DFT results

zinc-blende CdTe (F-43m) | r2SCANh | volume of the conventional unit cell (Z = 4): 281.8 Å³
RhSi (P21/c) | MS2 | volume of the conventional unit cell (Z = 4): 103.8 Å³
HfY2MgO6 (R-3) | DFT-r2SCAN | volume of the conventional unit cell (hexagonal axes, 30 atoms): 375.6 Å³ | volume per atom: 12.52 Å³
Ta2Os6B (Fm-3m) | DFT-r2SCAN | volume of the conventional unit cell: 505.4 Å³ | number of formula units Z: 4
Cs2In7Sb (P-4m2) | DFT-r2SCAN | volume of the conventional unit cell: 332.3 Å³ | number of formula units Z: 1
BaSb2O6 (C2/m) | DFT-HSE06 | volume of the conventional unit cell (Z = 2): 290.0 Å³ | volume per atom: 16.11 Å³
Ga2Ir2Mn (P-3m1) | DFT-r2SCAN | volume of the conventional unit cell (Z = 1): 78.65 Å³
NdMnOTe2 (C2/m) | PET-OMat-S (machine-learned potential) | volume of the conventional unit cell: 459.9 Å³ | number of formula units Z: 4 | volume per atom: 23.00 Å³
ZrTeSe2 (Pnma) | r2SCAN+rVV10 | volume of the conventional unit cell: 411.7 Å³ | number of atoms in the cell: 16
SnGeSi14 (Cm) | PET-OMat-S (machine-learned potential) | volume of the conventional unit cell: 685.4 Å³ | number of atoms in the cell: 32
CaPbS2 (R-3m) | TM | volume of the conventional unit cell (hexagonal axes, Z = 3): 296.0 Å³ | volume per atom: 24.67 Å³
ZnTi3C2 MAX phase | WC | volume of the conventional unit cell (12 atoms): 147.7 Å³
C14H12O8S4 (P-1) | HSE06+D3 | volume of the conventional unit cell (Z = 1): 437.5 Å³
CdSnGe2P4 (Cm) | DFT-PBEsol | volume of the conventional unit cell: 349.2 Å³ | number of formula units Z: 2 | volume per atom: 21.82 Å³
RbK5O3 (C2/m) | r2SCAN+rVV10 | volume of the conventional unit cell: 926.6 Å³ | number of atoms in the cell: 36
NaK2SbO4 (I-4) | MACE-MPA-0+D3(BJ) (machine-learned potential) | volume of the conventional unit cell: 292.2 Å³ | number of formula units Z: 2
zinc-blende ZnO | DFT-PBE | volume of the conventional unit cell (8 atoms): 98.26 Å³
PtSeTe (P3m1) | DFT-PBEsol | volume of the conventional unit cell: 65.45 Å³ | number of formula units Z: 1
CaV3O8 (C2/m) | r2SCAN+U | volume of the conventional unit cell (Z = 2): 319.2 Å³
TiHfO4 (I41/amd) | DFT-PBE | volume of the conventional unit cell: 295.9 Å³ | number of atoms in the cell: 24
YCr2CoC (P4/mmm) | DFT-HSE06 (remark: doubtful: it relaxed to a cell whose proportions differ from the given one's by over 8%) | volume of the conventional unit cell (5 atoms): 74.49 Å³
Rb2SnBr3I3 (Fmm2) | DFT (LDA) | volume of the conventional unit cell (Z = 4): 1264 Å³
Sn3Ge4Se7 (C2/m) | PET-OMat-S (machine-learned potential) | volume of the conventional unit cell: 698.6 Å³ | number of formula units Z: 2
Pd5SiSn (R3m) | DFT-PBE | volume of the conventional unit cell (hexagonal axes): 353.7 Å³ | number of formula units Z: 3